GaVO4 (space group I-4) by r2SCAN -> formation energy -2.3 eV per atom
rhombohedral NpLa3K4S8 (space group R-3m) by r²SCAN+rVV10 -> volume 28 Å³ per atom
monoclinic Sn2AgBaS6 (space group C2/c), recoil-free γ-ray resonance absorption by tin-119 by r²SCAN+rVV10 -> isomer shift against CaSnO3 or SnO2 (Sn) 1.35 mm/s, quadrupole splitting (Sn) -1.18 mm/s, field gradient Vzz (Sn) 13.4 ×10²¹ V/m², field gradient's asymmetry (Sn) 0.63
orthorhombic Ni8GeSi2 (space group Immm) by r2SCAN -> unscreened plasma energy of free electrons 3.50 eV, least unscreened plasma energy over polarisations 2.83 eV, lowest plasmon 19.13 eV, plasmonic quality −ε1/ε2 at 633 nm 0.58, sunlight absorbed by an opaque piece 36 %, daylight through a 10 nm film 30 %
orthorhombic VBeK2Se4 (space group Fddd) by r²SCAN+rVV10 -> field gradient Vzz (K) 0.78 ×10²¹ V/m², field gradient's asymmetry (K) 0.03, quadrupole coupling size (K) 1.14 MHz, highest NQR line (K) 0.568 MHz, field gradient Vzz (Be) -0.04 ×10²¹ V/m², field gradient Vzz (V) -3.52 ×10²¹ V/m²
Cr4GeTe8 (space group F-43m), at 600 K by r²SCAN+rVV10 (remark: metallic, and in good metals electrons carry most of the heat; the lattice part leaves out scattering by electrons, so may be too high) -> lattice thermal conductivity 2.3 W/(m K), isotopically pure lattice thermal conductivity 2.3 W/(m K), lattice thermal conductivity in 100 nm grains 1.5 W/(m K), lattice thermal diffusivity 1.5 mm²/s, isochoric heat capacity 1.48 MJ/(m³ K), heat capacity weighted anharmonic linewidth percent of frequency 2.1
wurtzite magnesium telluride, (11-20) slab by r²SCAN+rVV10 -> surface energy 0.4 J/m²
Nb3B2 (space group P4/mbm), electrons by r²SCAN with spin–orbit coupling (remark: The undoped crystal's own electrons and holes change the coefficient by 10 μV/K or more up to 10²¹ per cm³ at 300 K, up to 10²¹ at 600 K and up to 10²¹ at 900 K, and the second set's often at heavier doping and lower temperature too. Those values, of which some even have their sign reversed, hang on the overlap, and on giving electrons and holes the same relaxation time. r2SCAN can close a real gap) -> Seebeck coefficient at 300 K (doping 1e+18 per cm³) 5 μV/K, Seebeck coefficient at 300 K (doping 1e+19 per cm³) 5 μV/K, Seebeck coefficient at 300 K (doping 1e+20 per cm³) 5 μV/K, Seebeck coefficient at 300 K (doping 1e+21 per cm³) 6 μV/K